Calculated properties

Formula & Symmetry & System & Functional & Remark & Result \\
\hline
Al3BP3As & Pmm2 & +0.75% biaxial strain in the (001) plane & r2SCAN meta-GGA & - & atomic volume 18.8 Å^3/atom \\
Rb2I3BrF2 & I4mm & keeping the Cs2I3BrF2 lattice & HISS & - & calculated E_gap 2.95 eV \\
hafnium iridium germanide Hf2Ir5Ge & Pbam & - & r2SCAN meta-GGA & - & average Bader volume per Hf atom 11.0 Å3; average Bader volume per Ir atom 17.7 Å3; average Bader volume per Ge atom 12.7 Å3 \\
Mg3Y4Fe2 intermetallic & P2/m & - & r2SCAN meta-GGA & - & polycrystalline longitudinal sound velocity 4.372 km s⁻¹; polycrystalline transverse sound velocity 2.437 km s⁻¹; Debye characteristic temperature from elastic data 277.1 K \\
amorphous Hf80Y11Lu9 oxide & - & - & r2SCAN meta-GGA & a learned potential made the glass & ε(0) 18.482 \\
Mg6CoVO8 & P4/mmm & - & r2SCAN+U & - & shear modulus of elasticity 123 GPa; E-modulus 299 GPa; Poisson's ratio σ 0.21; D_calc 4.20 g/cm^3; bulk modulus 172 GPa; elastic anisotropy index Aᵁ 0.03 \\
TlHCl2 & I4/mcm & - & r2SCAN+rVV10 & - & atomic volume 23.7 Å^3/atom \\
SrGa12O19 & P63/mmc & (10-10) surface, ending in Sr (out of SrGa6O2) over O, half a plane of O, Ga6O2 (out of SrGa6O2) and 2 O, from the bulk band edges & r2SCAN meta-GGA & - & surface ionization energy 6.84 eV \\
V12Sn3Bi intermetallic & Pmmm & Mössbauer hyperfine parameters of 119Sn & r2SCAN meta-GGA & - & ⟨δ⟩ relative to CaSnO3 or SnO2 1.42 mm/s \\
monolayer WSi2N4 stacked on monolayer hafnium diselenide & - & - & r2SCAN+rVV10 with HSE06 band edges & this method failed a lab check: barrier for holes & valence band discontinuity ΔEv (positive if higher in HfSe2) -0.207 eV \\
rubidium calcium rhodium fluoride RbCaRhF6 & F-43m & - & HSE06 hybrid DFT & - & calculated E_gap 4.70 eV \\
promethium scandium rhodium oxide Pm2ScRhO6 & P21/c & - & r2SCAN meta-GGA & - & effective electron mass at 5° to the ab-plane normal 0.86 m0; electron m* at 5° relative to the a axis 1.5 m0; effective electron mass in the b direction 1.5 m0 \\
VCr7 & I4/mmm & - & DFT (PBEsol) & without LO-TO splitting & highest phonon wavenumber at q = 0 (without LO–TO splitting) 350 1/cm \\
CaAgVO4 & Pnma & - & r2SCAN meta-GGA & - & rms vibrational amplitude of V in the a direction at 298 K 0.080 Å; u_rms(V) along b at 298 K 0.076 Å; 298 K rms displacement ⟨u_c²⟩^(1/2) of vanadium atoms 0.078 Å; rms vibrational amplitude of O in the a direction at 298 K 0.104 Å; u_rms(O) along b at 298 K 0.114 Å; 298 K rms displacement ⟨u_c²⟩^(1/2) of oxygen atoms 0.113 Å \\
Rb3CmBr6 & P21/c & - & r2SCAN+rVV10 & - & energy above the hull (EAH) 30 meV per atom; cohesive energy 3.59 eV atom⁻¹; D_calc 4.24 g/cm^3; total magnetization 7 μB per formula unit; energy of formation including the spin-orbit interaction -2.023 eV atom⁻¹ \\
scheelite-type CaMoO4 & I41/a & (001) surface, 5.7 Å film & r2SCAN meta-GGA & - & surface ionization energy 7.67 eV \\
cubic potassium magnesium fluoride (110)/hexagonal silicon nitride (10-10) junction & - & - & r2SCAN+rVV10 with HSE06 band edges & - & valence band discontinuity ΔEv (positive if higher in KMgF3) -4.00 eV; conduction band discontinuity ΔEc (positive if higher in KMgF3) 0.00236 eV \\
Mg2ZnAl intermetallic & Pmmm & - & r2SCAN meta-GGA & - & unscreened Drude plasma energy 8.60 eV; minimum unscreened plasma energy over polarizations 8.35 eV; ħω of the lowest plasmon 12.65 eV; Q_LSP (−ε′/ε″) at 633 nm 1.1; solar absorptance αs (opaque) 15 %; luminous transmittance of a 10 nm thick film 13 % \\
laurionite-type Pb(OH)Br & - & - & r2SCAN meta-GGA & - & low-frequency dielectric constant 23.6 \\
Nb2V3Fe intermetallic & R-3m & +3% (0001) biaxial strain, out-of-plane dimension fixed & SevenNet-l3i5 (machine-learned potential) & - & lowest optical-branch frequency at the BZ center (negative for an imaginary mode) 103.5 1/cm \\
a-ZrO2-TiO2-HfO2-Y2O3 (29.2 mol% TiO2, 23.8 mol% HfO2 and 8.1 mol% Y2O3, balance ZrO2) & - & - & r2SCAN+rVV10 & a learned potential made the glass & material density 5.89 g/cm^3 \\
TlHCO2 & Pnna & - & r2SCAN meta-GGA & - & principal EFG component Vzz at the Tl site -11.1 ×10²¹ V/m²; EFG asymmetry parameter η at the Tl site 0.43; principal EFG component Vzz at the H site 2.49 ×10²¹ V/m²; EFG asymmetry parameter η at the H site 0.03; modulus of the hydrogen nuclear quadrupole coupling e²Qq/h 0.172 MHz; maximum hydrogen nuclear quadrupole resonance (NQR) frequency 0.130 MHz \\
Ba3MgTa2O9 & P-3m1 & at 600 K & r2SCAN meta-GGA & - & median free path ℓ of the phonons that carry heat 12 nm; κ-weighted median phonon speed 2.8 km s⁻¹; median relaxation time of heat-carrying phonons 4.6 ps \\
thallium barium plutonium chloride TlBaPuCl6 & Cc & - & r2SCAN+U & - & Pu local moment 4.72 μB \\